Q: What does LDA give for La2CdCuSi2 (space group P-6m2, hexagonal)?
A: The unit cell volume (6 atoms) is 131.0 Å³ and the volume per atom is 21.83 Å³.

Q: What does PBEsol give for Li2PbSSe2 (space group Cmc21, orthorhombic)?
A: The conventional cell volume is 598.7 Å³ and the number of formula units Z is 4.

Q: What does r2SCAN give for Ag6Ga5Al (space group C2/m, monoclinic)?
A: The volume of the conventional unit cell (Z = 2) is 407.3 Å³.

Task: estimate the r2SCAN result for Hf2Ti2C3 (space group C2/m, monoclinic).
Answer: cell volume (14 atoms) 179.8 Å³ and volume per atom 12.84 Å³

Task: estimate the r2SCAN result for Sc2ZrRh (space group Imm2, orthorhombic).
Answer: unit-cell volume 163.0 Å³ and number of atoms in the cell 8

Q: What does r2SCAN give for YOsB2 (space group Pnma)?
A: The unit cell volume (Z = 4) is 199.2 Å³.

Task: estimate the TM result for RuNiIr (space group I4mm, tetragonal).
Answer: unit-cell volume 76.72 Å³ and number of atoms in the cell 6

Q: What does PET-OMAD-S (machine-learned potential) give for Mo3Sb2 (space group R-3m, rhombohedral)?
A: The volume of the unit cell (hexagonal axes, Z = 6) is 570.8 Å³.

Task: estimate the HSE06 result for LaYNb2O8 (space group I-4, tetragonal).
Answer: cell volume 316.3 Å³, number of formula units Z 2 and volume per atom 13.18 Å³

Task: estimate the PET-OMAD-S+D3(BJ) (machine-learned potential) result for β-germanium(IV) nitride (space group P63/m, hexagonal).
Answer: unit cell volume (14 atoms) 170.9 Å³

Q: What does PBE give for CsCuO (space group Cmcm, orthorhombic)?
A: The unit cell volume is 328.7 Å³ and the number of formula units Z is 4.

Task: estimate the PBEsol result for W3MoRu2 (space group Cmmm).
Answer: unit-cell volume 179.5 Å³, number of formula units Z 2 and volume per atom 14.96 Å³

Q: What does PBE give for V2Nb4C3 (space group P-3m1)?
A: The volume of the unit cell is 118.2 Å³ and the number of formula units Z is 1.

Q: What does PET-OMat-S (machine-learned potential) give for Pb2MgSSe2 (space group Imm2, orthorhombic)?
A: The unit-cell volume (Z = 2) is 312.0 Å³.

Q: What does PBEsol give for TiZrC2 (space group P4/mmm, tetragonal)?
A: The unit cell volume is 45.67 Å³ and the number of formula units Z is 1.

Task: estimate the GFN1-xTB (tight binding) result for InGa4Al2As7 (space group R3m, rhombohedral).
Answer: volume of the conventional unit cell (hexagonal axes) 986.0 Å³ and number of atoms in the cell 42

Task: estimate the r²SCAN+rVV10 result for FeCu2Al4 (space group I4/mmm, tetragonal).
Answer: cell volume (Z = 2) 190.8 Å³

Q: What does BEEF-vdW give for LaMoN3 (space group Ama2)?
A: The conventional cell volume (Z = 4) is 330.1 Å³.

Q: What does r2SCAN give for CaCu2SiP (space group I4mm, tetragonal)?
A: The unit cell volume (10 atoms) is 156.5 Å³ and the volume per atom is 15.65 Å³.

Task: estimate the r²SCAN+rVV10 result for Ge8SiC7 (space group P3m1).
Answer: unit cell volume (16 atoms) 218.1 Å³

Task: estimate the MACE-MPA-0 (machine-learned potential) result for ScPtSi (space group I41md).
Answer: unit cell volume 218.5 Å³ and number of formula units Z 4

Task: estimate the PBE result for IrSi3P3 (space group Cm).
Answer: volume of the conventional unit cell 236.7 Å³ and number of formula units Z 2

Q: What does r2SCAN give for NaRh2B2 (space group Fddd, orthorhombic)?
A: The volume of the conventional unit cell is 559.2 Å³ and the number of formula units Z is 8.

Q: What does r2SCAN give for K6AgAuO2 (space group P-6m2, hexagonal)?
A: The unit-cell volume (Z = 1) is 313.3 Å³.

Q: What does PBEsol give for Ta2MoGe2Si4 (space group C222, orthorhombic)?
A: The volume of the conventional unit cell (Z = 2) is 261.4 Å³.

Q: What does HSEsol give for Hg2GeSiAs4 (space group I-4, tetragonal)?
A: The cell volume V is 383.0 Å³ and the number of formula units Z is 2.

Q: What does PET-OMAD-S (machine-learned potential) give for wurtzite aluminium antimonide?
A: The volume of the unit cell is 116.5 Å³, the number of formula units Z is 2 and the volume per atom is 29.12 Å³.

Q: What does optPBE-vdW give for TiN (titanium mononitride)?
A: The unit-cell volume (8 atoms) is 77.36 Å³.

Task: estimate the MACE-MPA-0 (machine-learned potential) result for HfZr2GeS8 (space group Pmm2, orthorhombic) (remark: doubtful: it relaxed to a cell whose proportions differ from the given one's by over 8%).
Answer: unit-cell volume (Z = 1) 291.1 Å³ and volume per atom 24.25 Å³

Task: estimate the LDA result for K2BrClF2 (space group I4mm, tetragonal).
Answer: cell volume V (12 atoms) 242.6 Å³ and volume per atom 20.22 Å³

Q: What does PBE give for WGeSi (space group P4/nmm, tetragonal)?
A: The unit-cell volume is 88.07 Å³ and the number of formula units Z is 2.

Task: estimate the PET-MAD-S 1.6 (machine-learned potential) result for Cu3Sn (space group I4/mmm).
Answer: unit-cell volume 112.7 Å³ and number of atoms in the cell 8